DFT results

formula	space group	functional	remark	result
Chevrel-phase Mo6S8Tl	-	r2SCAN	-	energy above hull 35 meV/atom; cohesive energy 4.74 eV/atom; states at Fermi level 0.67 per eV per atom; unenhanced Sommerfeld coefficient 23.9 mJ/(mol K²); density 5.86 g/cm³; formation energy with spin-orbit coupling -0.760 eV/atom
triclinic ordered In0.25Ga0.625Al0.125	P-1	r2SCAN	-	energy above hull 96 meV/atom; cohesive energy 2.73 eV/atom; states at Fermi level 0.34 per eV per atom; unenhanced Sommerfeld coefficient 0.79 mJ/(mol K²); density 6.12 g/cm³
Ag5Sn2Se7	C2	r2SCAN+rVV10	-	energy above hull 34 meV/atom; cohesive energy 3.20 eV/atom; states at Fermi level 0.43 per eV per atom; unenhanced Sommerfeld coefficient 14.1 mJ/(mol K²); density 5.86 g/cm³; formation energy with spin-orbit coupling -0.224 eV/atom
SrAgAu10	Pmmm	r2SCAN	-	energy above hull 41 meV/atom; cohesive energy 3.46 eV/atom; states at Fermi level 0.24 per eV per atom; unenhanced Sommerfeld coefficient 6.8 mJ/(mol K²); density 14.58 g/cm³; formation energy with spin-orbit coupling -0.227 eV/atom
rhombohedral AlHf2N	R-3m	r2SCAN	-	energy above hull 104 meV/atom; cohesive energy 6.38 eV/atom; states at Fermi level 0.33 per eV per atom; unenhanced Sommerfeld coefficient 3.08 mJ/(mol K²); density 10.53 g/cm³; formation energy with spin-orbit coupling -1.103 eV/atom
tetragonal Ni2PrSb2	P4/nmm	r2SCAN	4f levels left out	energy above hull 0.0 meV/atom; states at Fermi level 0.41 per eV per atom; unenhanced Sommerfeld coefficient 4.85 mJ/(mol K²); density 8.36 g/cm³; formation energy with spin-orbit coupling -0.683 eV/atom
trigonal AgCl6CsIr	P312	r2SCAN+rVV10	-	energy above hull 78 meV/atom; cohesive energy 3.21 eV/atom; states at Fermi level 0.99 per eV per atom; unenhanced Sommerfeld coefficient 20.97 mJ/(mol K²); density 3.81 g/cm³; formation energy with spin-orbit coupling -1.064 eV/atom
tetragonal Ag5La4Sc	P4/mmm	r2SCAN	-	energy above hull 28 meV/atom; cohesive energy 3.65 eV/atom; states at Fermi level 0.85 per eV per atom; unenhanced Sommerfeld coefficient 20.1 mJ/(mol K²); density 7.27 g/cm³
rhombohedral I2La2S	R-3m	r2SCAN+rVV10	-	energy above hull 0.0 meV/atom; cohesive energy 4.91 eV/atom; states at Fermi level 0.28 per eV per atom; unenhanced Sommerfeld coefficient 3.30 mJ/(mol K²); density 5.50 g/cm³; formation energy with spin-orbit coupling -2.012 eV/atom
tetragonal Ba2Mn3O8Y	P4/mmm	r2SCAN+U	-	energy above hull 9 meV/atom; states at Fermi level 0.11 per eV per atom; unenhanced Sommerfeld coefficient 3.6 mJ/(mol K²); density 6.10 g/cm³
monoclinic Ba3InSr	C2/m	r2SCAN	-	energy above hull 35 meV/atom; cohesive energy 2.31 eV/atom; states at Fermi level 0.78 per eV per atom; unenhanced Sommerfeld coefficient 9.25 mJ/(mol K²); density 3.84 g/cm³
monoclinic AuBa2Pd6Sb	C2/m	r2SCAN	-	energy above hull 42 meV/atom; cohesive energy 4.05 eV/atom; states at Fermi level 0.33 per eV per atom; unenhanced Sommerfeld coefficient 7.8 mJ/(mol K²); density 8.81 g/cm³; formation energy with spin-orbit coupling -0.586 eV/atom
ScCoZn	Imma	r2SCAN	-	energy above hull 47 meV/atom; cohesive energy 3.70 eV/atom; states at Fermi level 0.65 per eV per atom; unenhanced Sommerfeld coefficient 4.59 mJ/(mol K²); density 6.22 g/cm³
monoclinic As2Ba5Sb5	C2/m	r2SCAN+rVV10	-	energy above hull 113 meV/atom; cohesive energy 3.61 eV/atom; states at Fermi level 0.39 per eV per atom; unenhanced Sommerfeld coefficient 11.0 mJ/(mol K²); density 5.67 g/cm³; formation energy with spin-orbit coupling -1.007 eV/atom
monoclinic Mo2Ti3V4	C2/m	r2SCAN	-	energy above hull 32 meV/atom; cohesive energy 4.93 eV/atom; states at Fermi level 1.08 per eV per atom; unenhanced Sommerfeld coefficient 22.86 mJ/(mol K²); density 6.57 g/cm³
hexagonal ScSn6V6	P6/mmm	r2SCAN	-	energy above hull 0.0 meV/atom; cohesive energy 4.21 eV/atom; states at Fermi level 0.30 per eV per atom; unenhanced Sommerfeld coefficient 9.2 mJ/(mol K²); density 7.50 g/cm³; formation energy with spin-orbit coupling -0.236 eV/atom
TiRh4Zn3	I4/mmm	r2SCAN	-	energy above hull 0.0 meV/atom; cohesive energy 4.53 eV/atom; states at Fermi level 0.45 per eV per atom; unenhanced Sommerfeld coefficient 8.56 mJ/(mol K²); density 10.06 g/cm³
monoclinic AgPdZn4	C2/m	r2SCAN	-	energy above hull 45 meV/atom; cohesive energy 2.36 eV/atom; states at Fermi level 0.24 per eV per atom; unenhanced Sommerfeld coefficient 3.30 mJ/(mol K²); density 9.10 g/cm³
monoclinic Co2GaPr	P2/m	r2SCAN	-	energy above hull 236 meV/atom; states at Fermi level 0.44 per eV per atom; unenhanced Sommerfeld coefficient 4.12 mJ/(mol K²); density 7.67 g/cm³; net moment without 4f moments 0.97 μB per formula unit
cubic AlFeIrNb	F-43m	r2SCAN	-	energy above hull 18 meV/atom; cohesive energy 6.02 eV/atom; states at Fermi level 0.30 per eV per atom; unenhanced Sommerfeld coefficient 2.84 mJ/(mol K²); density 10.62 g/cm³; formation energy with spin-orbit coupling -0.561 eV/atom
cubic Co2Mn	Fd-3m	r2SCAN	-	energy above hull 66 meV/atom; cohesive energy 4.31 eV/atom; states at Fermi level 0.82 per eV per atom; unenhanced Sommerfeld coefficient 5.82 mJ/(mol K²); density 7.80 g/cm³
tetragonal BiCu3Se4	I-42m	r2SCAN	-	energy above hull 38 meV/atom; cohesive energy 3.24 eV/atom; states at Fermi level 0.56 per eV per atom; unenhanced Sommerfeld coefficient 10.64 mJ/(mol K²); density 6.36 g/cm³; formation energy with spin-orbit coupling -0.210 eV/atom
monoclinic La4PdTe3	P2/c	r2SCAN+rVV10	-	energy above hull 46 meV/atom; cohesive energy 5.15 eV/atom; states at Fermi level 0.59 per eV per atom; unenhanced Sommerfeld coefficient 11.04 mJ/(mol K²); density 6.66 g/cm³; formation energy with spin-orbit coupling -1.537 eV/atom
trigonal Au2NiSb6	P-31m	r2SCAN+rVV10	-	energy above hull 80 meV/atom; cohesive energy 3.28 eV/atom; states at Fermi level 0.37 per eV per atom; unenhanced Sommerfeld coefficient 7.92 mJ/(mol K²); density 8.94 g/cm³; formation energy with spin-orbit coupling -0.033 eV/atom
tetragonal PSc2	P4/nmm	r2SCAN	-	energy above hull 35 meV/atom; cohesive energy 4.97 eV/atom; states at Fermi level 0.60 per eV per atom; unenhanced Sommerfeld coefficient 4.26 mJ/(mol K²); density 3.60 g/cm³
Sc2Rh	Fd-3m	r2SCAN	-	energy above hull 28 meV/atom; cohesive energy 5.21 eV/atom; states at Fermi level 1.02 per eV per atom; unenhanced Sommerfeld coefficient 7.17 mJ/(mol K²); density 5.54 g/cm³
rhombohedral Li3Np3RuS8	R-3m	r2SCAN	-	energy above hull 102 meV/atom; cohesive energy 4.77 eV/atom; states at Fermi level 0.29 per eV per atom; unenhanced Sommerfeld coefficient 10.2 mJ/(mol K²); density 5.72 g/cm³; formation energy with spin-orbit coupling -1.561 eV/atom
Ta5GaGe2	I4/mcm	r2SCAN	-	energy above hull 0.0 meV/atom; cohesive energy 6.72 eV/atom; states at Fermi level 0.17 per eV per atom; unenhanced Sommerfeld coefficient 3.12 mJ/(mol K²); density 14.02 g/cm³; formation energy with spin-orbit coupling -0.436 eV/atom
cubic Nb3Ru	Pm-3n	r2SCAN	-	energy above hull 9 meV/atom; cohesive energy 6.64 eV/atom; states at Fermi level 0.75 per eV per atom; unenhanced Sommerfeld coefficient 7.08 mJ/(mol K²); density 9.28 g/cm³
Y7GaS5	Cmcm	r2SCAN	-	energy above hull 3 meV/atom; cohesive energy 5.46 eV/atom; states at Fermi level 0.52 per eV per atom; unenhanced Sommerfeld coefficient 16.0 mJ/(mol K²); density 4.80 g/cm³
orthorhombic In5Pt2Y	Immm	r2SCAN	-	energy above hull 109 meV/atom; cohesive energy 4.02 eV/atom; states at Fermi level 0.35 per eV per atom; unenhanced Sommerfeld coefficient 6.64 mJ/(mol K²); density 9.84 g/cm³; formation energy with spin-orbit coupling -0.571 eV/atom
hexagonal Ga3La10Sb3	P-62m	r2SCAN	-	energy above hull 59 meV/atom; cohesive energy 4.28 eV/atom; states at Fermi level 0.85 per eV per atom; unenhanced Sommerfeld coefficient 32.2 mJ/(mol K²); density 6.21 g/cm³; formation energy with spin-orbit coupling -0.820 eV/atom